DFT results

With r2SCAN+U shifted to the HSE06 gap, we obtain for TlCdMoF6 [P-31c] a refractive index n (λ → ∞) of 1.62, a high-frequency dielectric constant ε∞ of 2.63, a refractive index at 589 nm of 1.65, a Δn(λ → ∞) of 0.021, a birefringence value (Δn) at λ = 589 nm of 0.022 and an Abbe number Vd of 31.

Calculations on Sc2H2BrCl3 [P3m1] with r2SCAN+rVV10 shifted to the HSE06 gap yield a refractive index n (λ → ∞) of 2.15, a high-frequency dielectric constant ε∞ of 4.62, a refractive index at 589 nm of 2.23, a Δn(λ → ∞) of 0.149, a birefringence value (Δn) at λ = 589 nm of 0.186 and an Abbe number Vd of 19.

Calculations on CdSbCl [Ima2] with r2SCAN+rVV10 shifted to the HSE06 gap yield a refractive index n (λ → ∞) of 2.83, a high-frequency dielectric constant ε∞ of 8.01, a refractive index at 589 nm of 3.09, a Δn(λ → ∞) of 0.270, a birefringence value (Δn) at λ = 589 nm of 0.678 and an E_onset (direct absorption, α = 1/μm) of 0.85 eV.

Calculations on Ba2PoF8 [Imm2] with r2SCAN shifted to the HSE06 gap with spin–orbit coupling yield a refractive index n (λ → ∞) of 1.70, a high-frequency dielectric constant ε∞ of 2.90, a refractive index at 589 nm of 1.73, a Δn(λ → ∞) of 0.073, a birefringence value (Δn) at λ = 589 nm of 0.078 and an Abbe number Vd of 40.

Calculations on CaBi4Ti4O15 [Cmc21] with r2SCAN shifted to the HSE06 gap yield a refractive index n (λ → ∞) of 2.33, a high-frequency dielectric constant ε∞ of 5.45, a refractive index at 589 nm of 2.42, a Δn(λ → ∞) of 0.057, a birefringence value (Δn) at λ = 589 nm of 0.067 and an Abbe number Vd of 23.

With r2SCAN+rVV10 shifted to the HSE06 gap, we obtain for DyLaRb2S4 [P2/m] a refractive index n (λ → ∞) of 2.14, a high-frequency dielectric constant ε∞ of 4.58, a refractive index at 589 nm of 2.24, a Δn(λ → ∞) of 0.099, a birefringence value (Δn) at λ = 589 nm of 0.125 and an Abbe number Vd of 15.

Calculations on Ra4LiSb3O12 [Im-3m] with r2SCAN shifted to the HSE06 gap yield a refractive index n (λ → ∞) of 1.99, a high-frequency dielectric constant ε∞ of 3.97, a refractive index at 589 nm of 2.04, an Abbe number Vd of 28, an E_onset (direct absorption, α = 1/μm) of 3.51 eV and a computed energy difference ΔE (absorption onset minus band gap) of 0.26 eV.

With r2SCAN+rVV10 shifted to the HSE06 gap, we obtain for In2SiS3 [P-1] a refractive index n (λ → ∞) of 2.94, a high-frequency dielectric constant ε∞ of 8.64, a refractive index at 589 nm of 3.40, a Δn(λ → ∞) of 0.436, a birefringence value (Δn) at λ = 589 nm of 0.837 and an E_onset (direct absorption, α = 1/μm) of 1.55 eV.

Calculations on Ho2C3O9 [I213] with r2SCAN shifted to the HSE06 gap (remark: 4f levels left out) yield a refractive index n (λ → ∞) of 1.63, a high-frequency dielectric constant ε∞ of 2.66, a refractive index at 589 nm of 1.64, an Abbe number Vd of 61, an E_onset (direct absorption, α = 1/μm) of 7.90 eV and a computed energy difference ΔE (absorption onset minus band gap) of 0.09 eV.

Calculations on Sr3PoSe2 [P-3m1] with r2SCAN shifted to the HSE06 gap with spin–orbit coupling yield a refractive index n (λ → ∞) of 2.34, a high-frequency dielectric constant ε∞ of 5.48, a refractive index at 589 nm of 2.59, a Δn(λ → ∞) of 0.009, a birefringence value (Δn) at λ = 589 nm of 0.024 and an E_onset (direct absorption, α = 1/μm) of 2.29 eV.

Calculations on ordered LiBa0.5Sr0.5As0.5P0.5 [P3m1] with r2SCAN shifted to the HSE06 gap yield a refractive index n (λ → ∞) of 2.72, a high-frequency dielectric constant ε∞ of 7.42, a refractive index at 589 nm of 3.29, a Δn(λ → ∞) of 0.231, a birefringence value (Δn) at λ = 589 nm of 0.396 and an E_onset (direct absorption, α = 1/μm) of 1.79 eV.

With r2SCAN+rVV10 shifted to the HSE06 gap, we obtain for AlK2RbP2 [Ibam] a refractive index n (λ → ∞) of 2.38, a high-frequency dielectric constant ε∞ of 5.68, a refractive index at 589 nm of 2.84, a Δn(λ → ∞) of 0.070, a birefringence value (Δn) at λ = 589 nm of 0.215 and an E_onset (direct absorption, α = 1/μm) of 1.90 eV.

Calculations on RhTeCl [C2/m] with r2SCAN+rVV10 shifted to the HSE06 gap yield a refractive index n (λ → ∞) of 3.14, a high-frequency dielectric constant ε∞ of 9.88, a refractive index at 589 nm of 3.97, a Δn(λ → ∞) of 0.542, a birefringence value (Δn) at λ = 589 nm of 1.080 and an E_onset (direct absorption, α = 1/μm) of 1.84 eV.

With r2SCAN+rVV10 shifted to the HSE06 gap, we obtain for C16H24CdN8O8 [P-1] a refractive index n (λ → ∞) of 1.72, a high-frequency dielectric constant ε∞ of 2.96, a refractive index at 589 nm of 1.77, a Δn(λ → ∞) of 0.428, a birefringence value (Δn) at λ = 589 nm of 0.508 and an Abbe number Vd of 19.

Calculations on C6H6AsBrO3 [P21/c] with r2SCAN+rVV10 shifted to the HSE06 gap yield a refractive index n (λ → ∞) of 1.80, a high-frequency dielectric constant ε∞ of 3.24, a refractive index at 589 nm of 1.84, a Δn(λ → ∞) of 0.255, a birefringence value (Δn) at λ = 589 nm of 0.288 and an Abbe number Vd of 26.

Calculations on InYTeO6 [P312] with r2SCAN shifted to the HSE06 gap yield a refractive index n (λ → ∞) of 1.87, a high-frequency dielectric constant ε∞ of 3.51, a refractive index at 589 nm of 1.90, a Δn(λ → ∞) of 0.048, a birefringence value (Δn) at λ = 589 nm of 0.049 and an Abbe number Vd of 44.

With r2SCAN+U+rVV10 shifted to the HSE06 gap, we obtain for C8H18N2O12Se2V2 [P-1] a refractive index n (λ → ∞) of 1.69, a high-frequency dielectric constant ε∞ of 2.87, a refractive index at 589 nm of 1.72, a Δn(λ → ∞) of 0.134, a birefringence value (Δn) at λ = 589 nm of 0.145 and an Abbe number Vd of 38.

With r2SCAN+rVV10 shifted to the HSE06 gap, we obtain for SnMg3Br8 [R-3m] a refractive index n (λ → ∞) of 1.98, a high-frequency dielectric constant ε∞ of 3.92, a refractive index at 589 nm of 2.05, a Δn(λ → ∞) of 0.069, a birefringence value (Δn) at λ = 589 nm of 0.079 and an Abbe number Vd of 19.

Calculations on Li3LuBr6 [C2] with r2SCAN+rVV10 shifted to the HSE06 gap yield a refractive index n (λ → ∞) of 1.85, a high-frequency dielectric constant ε∞ of 3.42, a refractive index at 589 nm of 1.89, a Δn(λ → ∞) of 0.013, a birefringence value (Δn) at λ = 589 nm of 0.015 and an Abbe number Vd of 35.

With r2SCAN+rVV10 shifted to the HSE06 gap, we obtain for Na2As2Se5 [C2/m] a refractive index n (λ → ∞) of 5.10, a high-frequency dielectric constant ε∞ of 26.0, a Δn(λ → ∞) of 4.668, a birefringence value (Δn) at λ = 589 nm of 4.019, an E_onset (direct absorption, α = 1/μm) of 0.67 eV and a computed energy difference ΔE (absorption onset minus band gap) of 0.06 eV.

Calculations on TaCs3Se4 [Pnma] with r2SCAN+rVV10 shifted to the HSE06 gap yield a refractive index n (λ → ∞) of 2.08, a high-frequency dielectric constant ε∞ of 4.35, a refractive index at 589 nm of 2.21, a Δn(λ → ∞) of 0.014, a birefringence value (Δn) at λ = 589 nm of 0.018 and an Abbe number Vd of 11.

Calculations on Na3GaS3O12 [R-3] with r2SCAN shifted to the HSE06 gap yield a refractive index n (λ → ∞) of 1.57, a high-frequency dielectric constant ε∞ of 2.47, a refractive index at 589 nm of 1.58, a Δn(λ → ∞) of 0.015, a birefringence value (Δn) at λ = 589 nm of 0.016 and an Abbe number Vd of 80.

Calculations on Hf3Lu4O12 [P-1] with r2SCAN shifted to the HSE06 gap yield a refractive index n (λ → ∞) of 1.99, a high-frequency dielectric constant ε∞ of 3.98, a refractive index at 589 nm of 2.02, a Δn(λ → ∞) of 0.032, a birefringence value (Δn) at λ = 589 nm of 0.034 and an Abbe number Vd of 51.

With r2SCAN+rVV10 shifted to the HSE06 gap, we obtain for CdSb2Se4 [C2/m] a refractive index n (λ → ∞) of 3.46, a high-frequency dielectric constant ε∞ of 12.0, a refractive index at 589 nm of 4.35, a Δn(λ → ∞) of 0.353, a birefringence value (Δn) at λ = 589 nm of 1.276 and an E_onset (direct absorption, α = 1/μm) of 1.41 eV.

With r2SCAN shifted to the HSE06 gap, we obtain for IrAgCaF6 [P-31c] a refractive index n (λ → ∞) of 1.62, a high-frequency dielectric constant ε∞ of 2.62, a refractive index at 589 nm of 1.64, a Δn(λ → ∞) of 0.035, a birefringence value (Δn) at λ = 589 nm of 0.037 and an Abbe number Vd of 40.

With r2SCAN+U+rVV10 shifted to the HSE06 gap, we obtain for VCdCl4 [C2/m] a refractive index n (λ → ∞) of 1.87, a high-frequency dielectric constant ε∞ of 3.49, a refractive index at 589 nm of 1.91, a Δn(λ → ∞) of 0.080, a birefringence value (Δn) at λ = 589 nm of 0.094 and an Abbe number Vd of 33.

Calculations on V3O4F2 [P21] with r2SCAN+U shifted to the HSE06 gap yield a refractive index n (λ → ∞) of 2.60, a high-frequency dielectric constant ε∞ of 6.78, a refractive index at 589 nm of 2.89, a Δn(λ → ∞) of 0.254, a birefringence value (Δn) at λ = 589 nm of 0.684 and an E_onset (direct absorption, α = 1/μm) of 1.44 eV.

Calculations on Ba5Al3F19 [I4/m] with r2SCAN shifted to the HSE06 gap yield a refractive index n (λ → ∞) of 1.49, a high-frequency dielectric constant ε∞ of 2.21, a refractive index at 589 nm of 1.49, a Δn(λ → ∞) of 0.002, a birefringence value (Δn) at λ = 589 nm of 0.002 and an Abbe number Vd of 110.

Calculations on monoclinic chromic iodide with r2SCAN+U+rVV10 shifted to the HSE06 gap yield a refractive index n (λ → ∞) of 2.52, a high-frequency dielectric constant ε∞ of 6.34, a refractive index at 589 nm of 3.35, a Δn(λ → ∞) of 0.142, a birefringence value (Δn) at λ = 589 nm of 0.477 and an E_onset (direct absorption, α = 1/μm) of 2.00 eV.

Calculations on C8H12Cl2O4 [P21/c] with r2SCAN+rVV10 shifted to the HSE06 gap yield a refractive index n (λ → ∞) of 1.59, a high-frequency dielectric constant ε∞ of 2.53, a refractive index at 589 nm of 1.60, a Δn(λ → ∞) of 0.106, a birefringence value (Δn) at λ = 589 nm of 0.111 and an Abbe number Vd of 66.

Calculations on SnCaSr2Se4 [P2/m] with r2SCAN+rVV10 shifted to the HSE06 gap yield a refractive index n (λ → ∞) of 2.57, a high-frequency dielectric constant ε∞ of 6.60, a refractive index at 589 nm of 2.82, a Δn(λ → ∞) of 0.040, a birefringence value (Δn) at λ = 589 nm of 0.062 and an E_onset (direct absorption, α = 1/μm) of 2.51 eV.

With r2SCAN shifted to the HSE06 gap, we obtain for Cs2PuO4 [I4/mmm] a refractive index n (λ → ∞) of 1.96, a high-frequency dielectric constant ε∞ of 3.83, a refractive index at 589 nm of 2.02, a Δn(λ → ∞) of 0.001, a birefringence value (Δn) at λ = 589 nm of 0.038 and an E_onset (direct absorption, α = 1/μm) of 3.60 eV.